{"compound": "KGaAl4O2N4", "space_group": "I-4m2", "method": "r²SCAN+rVV10", "unit cell volume (Z = 2) [Å³]": 273.1}